Computed values

At the r2SCAN level, tetragonal BiCu$_{3}$Se$_{4}$ (#121) shows a phonon energy at which the cumulative resistivity at 77 K reaches 50% of its total of 6.8 meV. According to r2SCAN, monoclinic PdCu$_{4}$Si (#12) has an E$_{form}$ of -0.1 eV per atom. According to r2SCAN+rVV10 with HSE06 band edges, half-Heusler YNiSb(110) on a cubic InSb(110) substrate has a valence band discontinuity ΔE$_{v}$ (positive if higher in YNiSb) of 0.232 eV and a conduction band discontinuity ΔE$_{c}$ (positive if higher in YNiSb) of 0.544 eV. According to r2SCAN, rhombohedral YZr$_{2}$Fe$_{9}$ (#166) has an elastic constant C$_{11}$ of 243 GPa, an elastic constant C$_{12}$ of 72.9 GPa, an elastic constant C$_{13}$ of 90.5 GPa, an elastic constant C$_{33}$ of 258 GPa, an elastic constant C$_{44}$ of 72.9 GPa and an elastic constant C$_{14}$ of 8.3 GPa. According to MACE-MPA-0 (machine-learned potential), Sr2CaPbTe4 (P2/m) has an E$_{form}$ of -1.4 eV per atom. According to r2SCAN, tetragonal LaMg$_{3}$Rh$_{4}$ (#123) has a Bader partial charge averaged over La sites of 1.15 e, a Bader partial charge averaged over Mg sites of 1.57 e and a Bader partial charge averaged over Rh sites of -1.47 e. According to r2SCAN+rVV10, monoclinic CuPtTe$_{4}$ (#10) has an imaginary part of the interband dielectric function at 0.5 eV of 48, an imaginary part of the interband dielectric function at 0.75 eV of 35, an imaginary part of the interband dielectric function at 1 eV of 30, an imaginary part of the interband dielectric function at 1.25 eV of 25, an imaginary part of the interband dielectric function at 1.5 eV of 21 and an imaginary part of the interband dielectric function at 2 eV of 18. According to r2SCAN+rVV10, α-Cr$_{2}$O$_{3}$(0001) on top of hexagonal MoS$_{2}$(0001) has a separation work of 0.610 J m⁻², a shortest interatomic distance across the interface of 2.56 Å and an interface dipole (ID) of -0.448 eV. According to r2SCAN, tetragonal Cu$_{2}$Sn$_{2}$Si$_{3}$P$_{6}$ (#121) has a compression modulus of 33 GPa. At the r2SCAN level, hexagonal KAg$_{3}$Au$_{2}$ (21-30) (#191) shows a surface energy per unit area of 0.8 J m⁻². At the r2SCAN level, tetragonal Ba$_{2}$ZnGe$_{2}$OS$_{6}$ (#113) (T = 300 K) shows a frequency at which the normalised accumulated lattice thermal conductivity reaches 50% of 31 cm⁻¹ and a frequency at which the normalised accumulated lattice thermal conductivity reaches 90% of 79 cm⁻¹. According to r2SCAN, monoclinic Ca$_{2}$Pd$_{9}$Ga$_{3}$ (#15) has a Bader partial charge averaged over Ca sites of 1.41 e, a Bader partial charge averaged over Pd sites of -0.48 e and a Bader partial charge averaged over Ga sites of 0.50 e.